Simulation summary

B2Cr2In in Cmmm, #65 was studied in PBEsol+DMFT, where its electronic specific heat coefficient Cel/T equals 11.875 mJ/(mol K²).